DFT results

r2SCAN run on PtRuSc2 (No. 225) finished: net magnetic moment per f.u. = 0.00 μB
r2SCAN+rVV10 run on VOF2·H2O (No. 8) finished: magnetic moment = 0.00 μB per formula unit
r2SCAN run on Al3CuPN5 (No. 4) finished: total magnetic moment = 0.00 μB/formula unit
r2SCAN run on Ca2MgIn8 (P4/mmm) finished: total spin moment = 0.00 μB per formula unit
r2SCAN run on Co3MnY2 (No. 166) finished: net moment per formula unit = 6.4 μB
r2SCAN+rVV10 run on ZnCu2SiTe4 (No. 38) finished: net magnetic moment = 0.00 μB/formula unit
r2SCAN run on TiSrSi4N7 (No. 186) finished: total magnetic moment = 1.00 μB per formula unit
MS1 run on AgMn3As (No. 115) finished: magnetic moment = 0.00 μB/formula unit
r2SCAN+rVV10 run on Mg2SrBa3Si4O14 (No. 8) finished: magnetic moment = 0.00 μB/formula unit
WC+SOC run on half-Heusler PdMnSb finished: total magnetic moment = 4.04 μB/formula unit
optB88-vdW run on Mn2SiO4 (No. 62) (remark: in its own antiferromagnetic order) finished: total spin moment per formula unit = 0.00 μB
HSE06 run on pyrite-type NiS2 (Pa-3) (remark: in its own antiferromagnetic order) finished: magnetic moment = 0.00 μB/formula unit
r2SCAN+U run on MnCs2P4O12 (No. 14) finished: magnetic moment = 0.00 μB per formula unit
r2SCAN+rVV10 run on AsSe2 (No. 5) finished: total magnetic moment per formula unit = 0.00 μB
LDA+SOC run on CrCo2S4 (No. 111) (remark: another spin order may be lower) finished: magnetic moment = 1.12 μB per formula unit
r2SCAN+rVV10 run on HgCsCl3 (No. 15) finished: magnetic moment = 0.00 μB per formula unit
r2SCAN run on MgCsAs (No. 129) finished: magnetic moment = 0.00 μB per formula unit
PBE run on Ni3Fe2Mn (No. 47) (remark: another spin order may be lower) finished: magnetic moment = 8.80 μB per formula unit
HSE06 run on TiSi2O6 (C2/c) finished: net magnetic moment = 0.00 μB per formula unit
r2SCAN run on GaZn2La5 (No. 140) finished: net magnetic moment = 1.22 μB/formula unit
PBE run on Be4IrCo3 (No. 65) finished: net moment per formula unit = 1.35 μB
r2SCAN run on Ta2Li2N3 (No. 194) finished: magnetic moment per formula unit = 0.6 μB
r2SCAN+rVV10 run on K3Li7Be10P10 (Pm) finished: total magnetic moment per formula unit = 0.00 μB
r2SCAN run on Ni7O8 (No. 225) finished: total magnetic moment per formula unit = 0.00 μB
r2SCAN run on Sn2Hf5 (No. 63) finished: net magnetic moment = 0.00 μB per formula unit
r2SCAN run on InAuTa6 (No. 123) finished: total spin moment = 0.00 μB/formula unit
r2SCAN run on FeAl5V2 (No. 65) (remark: another spin order may be lower) finished: total magnetic moment per formula unit = 5.05 μB
r2SCAN+rVV10 run on Nb2HfO7 (No. 2) finished: net magnetic moment = 0.00 μB per formula unit
r2SCAN run on Ni6Fe5Mn (No. 12) (remark: another spin order may be lower) finished: total magnetic moment = 22.22 μB/formula unit
r2SCAN run on SnInPt4Ir2 (No. 123) finished: M_tot = 0.00 μB per formula unit
r2SCAN run on Ti7Mg14O12N9 (No. 156) finished: net magnetic moment per f.u. = 0.00 μB
r2SCAN+rVV10 run on VCrTe4 (No. 187) finished: total magnetic moment = 0.99 μB per formula unit